Calculated properties

## Ti2VB6 (P6/mmm)
r2SCAN results
remark: metallic, and in good metals electrons carry most of the heat
electronic contribution to the thermal conductivity at 300 K (Wiedemann–Franz law): 100 W/m·K
ratio of bulk to shear moduli (K/G): 1.04
longitudinal sound velocity: 11.4 km s⁻¹
shear sound velocity: 7.43 km s⁻¹
Debye-averaged speed of sound: 8.15 km s⁻¹
Debye temperature θ_D: 1200 K
minimum lattice thermal conductivity: 3.6 W/m·K

## Ti2W3 (R-3m)
r2SCAN results
remark: metallic, and in good metals electrons carry most of the heat
electronic contribution to the thermal conductivity at 300 K (Wiedemann–Franz law): 26 W/m·K
ratio of bulk to shear moduli (K/G): 2.81
longitudinal sound velocity: 4.94 km s⁻¹
shear sound velocity: 2.43 km s⁻¹
Debye-averaged speed of sound: 2.72 km s⁻¹
Debye temperature θ_D: 322 K
minimum lattice thermal conductivity: 0.86 W/m·K

## Ni3PdSi4 (P21/m), for T = 300 K
r2SCAN results
remark: metallic, and in good metals electrons carry most of the heat; the lattice part leaves out scattering by electrons, so may be too high
electronic contribution to the thermal conductivity at 300 K (Wiedemann–Franz law): 52 W/m·K
κ_lat (a axis): 6.7 W/m·K
lattice thermal conductivity along the b axis: 5.9 W/m·K
κ_L along c: 5.9 W/m·K

## Co2AlSi2 (P-3m1), at 300 K
r2SCAN results
remark: metallic, and in good metals electrons carry most of the heat; the lattice part leaves out scattering by electrons, so may be too high
electronic contribution to the thermal conductivity at 300 K (Wiedemann–Franz law): 87 W/m·K
κ_lat (a axis): 16 W/m·K
lattice thermal conductivity along the b axis: 16 W/m·K
κ_L along c: 13 W/m·K

## La2Mg2Sb2N (I4/mmm)
r2SCAN results
remark: metallic, and in good metals electrons carry most of the heat
Wiedemann–Franz estimate of the electron thermal conductivity in PBEsol at 300 K: 30 W/m·K
ratio of bulk to shear moduli (K/G): 1.56
longitudinal sound velocity: 4.53 km s⁻¹
shear sound velocity: 2.66 km s⁻¹
Debye-averaged speed of sound: 2.95 km s⁻¹
Debye temperature θ_D: 304 K
minimum lattice thermal conductivity: 0.66 W/m·K

## TiAl3 (I4/mmm)
r2SCAN results
remark: metallic, and in good metals electrons carry most of the heat
electronic contribution to the thermal conductivity at 300 K (Wiedemann–Franz law): 53 W/m·K
ratio of bulk to shear moduli (K/G): 1.21
longitudinal sound velocity: 8.43 km s⁻¹
shear sound velocity: 5.29 km s⁻¹
Debye-averaged speed of sound: 5.82 km s⁻¹
Debye temperature θ_D: 694 K
minimum lattice thermal conductivity: 1.7 W/m·K

## Ag2CuSiS4 (I-4)
r2SCAN results
remark: metallic, and in good metals electrons carry most of the heat
Wiedemann–Franz estimate of the electron thermal conductivity in PBEsol at 300 K: 5.5 W/m·K
ratio of bulk to shear moduli (K/G): 4.23
longitudinal sound velocity: 4.57 km s⁻¹
shear sound velocity: 1.94 km s⁻¹
Debye-averaged speed of sound: 2.19 km s⁻¹
Debye temperature θ_D: 240 K
minimum lattice thermal conductivity: 0.63 W/m·K

## HfTiInN (P-3m1)
r2SCAN results
remark: metallic, and in good metals electrons carry most of the heat
electronic contribution to the thermal conductivity at 300 K (Wiedemann–Franz law): 21 W/m·K
ratio of bulk to shear moduli (K/G): 1.51
longitudinal sound velocity: 5.48 km s⁻¹
shear sound velocity: 3.25 km s⁻¹
Debye-averaged speed of sound: 3.60 km s⁻¹
Debye temperature θ_D: 429 K
minimum lattice thermal conductivity: 1.1 W/m·K

## ThSbTe (P4/nmm)
r2SCAN+rVV10 results
remark: metallic, and in good metals electrons carry most of the heat
electronic thermal conductivity at 300 K from the Wiedemann–Franz law (r2SCAN): 25 W/m·K
ratio of bulk to shear moduli (K/G): 2.12
longitudinal sound velocity: 3.72 km s⁻¹
shear sound velocity: 2.01 km s⁻¹
Debye-averaged speed of sound: 2.24 km s⁻¹
Debye temperature θ_D: 215 K
minimum lattice thermal conductivity: 0.45 W/m·K

## ordered Hf0.5Ti0.5N (P4/mmm)
r2SCAN results
remark: metallic, and in good metals electrons carry most of the heat
electronic contribution to the thermal conductivity at 300 K (Wiedemann–Franz law): 31 W/m·K
ratio of bulk to shear moduli (K/G): 1.56
longitudinal sound velocity: 7.28 km s⁻¹
shear sound velocity: 4.28 km s⁻¹
Debye-averaged speed of sound: 4.74 km s⁻¹
Debye temperature θ_D: 642 K
minimum lattice thermal conductivity: 1.8 W/m·K

## Mg2Cu (Fddd)
r2SCAN results
remark: metallic, and in good metals electrons carry most of the heat
electronic contribution to the thermal conductivity at 300 K (Wiedemann–Franz law): 110 W/m·K
ratio of bulk to shear moduli (K/G): 1.89
longitudinal sound velocity: 5.48 km s⁻¹
shear sound velocity: 3.05 km s⁻¹
Debye-averaged speed of sound: 3.40 km s⁻¹
Debye temperature θ_D: 388 K
minimum lattice thermal conductivity: 0.95 W/m·K

## RhB (P63/mmc)
r2SCAN results
remark: metallic, and in good metals electrons carry most of the heat
electronic contribution to the thermal conductivity at 300 K (Wiedemann–Franz law): 99 W/m·K
ratio of bulk to shear moduli (K/G): 2.59
longitudinal sound velocity: 6.91 km s⁻¹
shear sound velocity: 3.49 km s⁻¹
Debye-averaged speed of sound: 3.91 km s⁻¹
Debye temperature θ_D: 539 K
minimum lattice thermal conductivity: 1.7 W/m·K